[DFT (r2SCAN)] NaFeVSe3 [P21/m]: energy above hull = 19 meV/atom, cohesive energy = 3.90 eV/atom, states at Fermi level = 0.17 per eV per atom, unenhanced Sommerfeld coefficient = 2.34 mJ/(mol K²), density = 4.85 g/cm³
[r2SCAN+rVV10] La4N3 [R-3m]: energy above hull = 0.0 meV/atom, cohesive energy = 5.86 eV/atom, states at Fermi level = 0.35 per eV per atom, unenhanced Sommerfeld coefficient = 5.81 mJ/(mol K²), density = 6.52 g/cm³
[DFT (r2SCAN)] YScS2 [R-3m]: energy above hull = 21 meV/atom, cohesive energy = 5.69 eV/atom, states at Fermi level = 0.49 per eV per atom, unenhanced Sommerfeld coefficient = 4.60 mJ/(mol K²), density = 4.24 g/cm³
[DFT (r2SCAN)] NaSr2OsO6 [P21/c]: energy above hull = 0.0 meV/atom, cohesive energy = 5.16 eV/atom, states at Fermi level = 0.20 per eV per atom, unenhanced Sommerfeld coefficient = 4.6 mJ/(mol K²), density = 6.01 g/cm³, formation energy with spin-orbit coupling = -2.184 eV/atom
[DFT (r2SCAN)] Zr3TaMn8 [Cm]: energy above hull = 47 meV/atom, cohesive energy = 4.34 eV/atom, states at Fermi level = 0.73 per eV per atom, unenhanced Sommerfeld coefficient = 20.6 mJ/(mol K²), density = 7.75 g/cm³, formation energy with spin-orbit coupling = -0.104 eV/atom
[DFT (r2SCAN)] Ba2CaPt7Al2 [R-3m]: energy above hull = 5 meV/atom, cohesive energy = 5.42 eV/atom, states at Fermi level = 0.32 per eV per atom, unenhanced Sommerfeld coefficient = 9.1 mJ/(mol K²), density = 12.18 g/cm³, formation energy with spin-orbit coupling = -0.958 eV/atom
[DFT (r2SCAN)] Ni9ZnSn2 [P4/mmm]: energy above hull = 18 meV/atom, cohesive energy = 4.27 eV/atom, states at Fermi level = 0.63 per eV per atom, unenhanced Sommerfeld coefficient = 17.6 mJ/(mol K²), density = 9.54 g/cm³, formation energy with spin-orbit coupling = -0.113 eV/atom
[DFT (r2SCAN)] MgNi2Ga [Fm-3m]: energy above hull = 42 meV/atom, cohesive energy = 3.77 eV/atom, states at Fermi level = 0.56 per eV per atom, unenhanced Sommerfeld coefficient = 5.28 mJ/(mol K²), density = 7.01 g/cm³
[DFT (r2SCAN)] Ba6RhPtAu [P-31c]: energy above hull = 10 meV/atom, cohesive energy = 3.48 eV/atom, states at Fermi level = 0.57 per eV per atom, unenhanced Sommerfeld coefficient = 12.15 mJ/(mol K²), density = 5.48 g/cm³, formation energy with spin-orbit coupling = -0.486 eV/atom
[r2SCAN+rVV10] CePu3Br8 [C2/m]: energy above hull = 65 meV/atom, cohesive energy = 4.08 eV/atom, states at Fermi level = 0.23 per eV per atom, unenhanced Sommerfeld coefficient = 6.6 mJ/(mol K²), density = 6.36 g/cm³, formation energy with spin-orbit coupling = -1.738 eV/atom
[DFT (r2SCAN)] Sr6GaRu2O12 [C2/m]: energy above hull = 1 meV/atom, cohesive energy = 5.35 eV/atom, states at Fermi level = 0.25 per eV per atom, unenhanced Sommerfeld coefficient = 12.4 mJ/(mol K²), density = 5.72 g/cm³
[DFT (r2SCAN)] YRuRhGe2 [I-4m2]: energy above hull = 0.0 meV/atom, cohesive energy = 5.58 eV/atom, states at Fermi level = 0.35 per eV per atom, unenhanced Sommerfeld coefficient = 4.10 mJ/(mol K²), density = 8.31 g/cm³
[DFT (r2SCAN)] Ba8PdGa2 [C2/m]: energy above hull = 43 meV/atom, cohesive energy = 2.64 eV/atom, states at Fermi level = 0.60 per eV per atom, unenhanced Sommerfeld coefficient = 15.5 mJ/(mol K²), density = 4.76 g/cm³
[DFT (r2SCAN)] Sc2Pd2Sn [P4/mbm]: energy above hull = 0.0 meV/atom, cohesive energy = 4.80 eV/atom, states at Fermi level = 0.59 per eV per atom, unenhanced Sommerfeld coefficient = 6.95 mJ/(mol K²), density = 7.39 g/cm³, formation energy with spin-orbit coupling = -0.897 eV/atom
[DFT (r2SCAN)] Ba3RhPd [P21/m]: energy above hull = 50 meV/atom, cohesive energy = 3.45 eV/atom, states at Fermi level = 0.58 per eV per atom, unenhanced Sommerfeld coefficient = 6.85 mJ/(mol K²), density = 6.01 g/cm³
[DFT (r2SCAN)] Ta3VGa2C2 [P3m1]: energy above hull = 16 meV/atom, cohesive energy = 6.75 eV/atom, states at Fermi level = 0.38 per eV per atom, unenhanced Sommerfeld coefficient = 7.20 mJ/(mol K²), density = 11.54 g/cm³, formation energy with spin-orbit coupling = -0.567 eV/atom
[DFT (r2SCAN)] Y2ScRu5B2 [P4/mbm]: energy above hull = 66 meV/atom, cohesive energy = 6.07 eV/atom, states at Fermi level = 0.82 per eV per atom, unenhanced Sommerfeld coefficient = 19.4 mJ/(mol K²), density = 8.48 g/cm³
[DFT (r2SCAN)] YPd2P2 [I4/mmm]: energy above hull = 46 meV/atom, cohesive energy = 4.84 eV/atom, states at Fermi level = 0.24 per eV per atom, unenhanced Sommerfeld coefficient = 2.80 mJ/(mol K²), density = 7.34 g/cm³
[DFT (r2SCAN)] ZrPtZn2 [Cmcm]: energy above hull = 64 meV/atom, cohesive energy = 4.22 eV/atom, states at Fermi level = 0.60 per eV per atom, unenhanced Sommerfeld coefficient = 5.68 mJ/(mol K²), density = 10.47 g/cm³, formation energy with spin-orbit coupling = -0.641 eV/atom
[DFT (r2SCAN)] Y3RhPt2Sn3 [P-62m]: energy above hull = 0.0 meV/atom, cohesive energy = 5.47 eV/atom, states at Fermi level = 0.39 per eV per atom, unenhanced Sommerfeld coefficient = 8.28 mJ/(mol K²), density = 9.64 g/cm³, formation energy with spin-orbit coupling = -1.133 eV/atom
[DFT (r2SCAN)] Ag2Au [I4/mmm]: energy above hull = 12 meV/atom, cohesive energy = 3.11 eV/atom, states at Fermi level = 0.26 per eV per atom, unenhanced Sommerfeld coefficient = 1.83 mJ/(mol K²), density = 13.18 g/cm³, formation energy with spin-orbit coupling = -0.053 eV/atom
[DFT (r2SCAN)] PdCuAuIn [Pmmm]: energy above hull = 33 meV/atom, cohesive energy = 3.74 eV/atom, states at Fermi level = 0.37 per eV per atom, unenhanced Sommerfeld coefficient = 3.48 mJ/(mol K²), density = 12.49 g/cm³, formation energy with spin-orbit coupling = -0.289 eV/atom
[r2SCAN+rVV10] Gd2Y2CBr5 [C2/m]: energy above hull = 4 meV/atom, cohesive energy = 4.91 eV/atom, states at Fermi level = 0.21 per eV per atom, unenhanced Sommerfeld coefficient = 5.0 mJ/(mol K²), density = 5.76 g/cm³
[DFT (r2SCAN)] Sr3Pd4Ga2 [C2/m]: energy above hull = 11 meV/atom, cohesive energy = 3.77 eV/atom, states at Fermi level = 0.47 per eV per atom, unenhanced Sommerfeld coefficient = 9.90 mJ/(mol K²), density = 6.57 g/cm³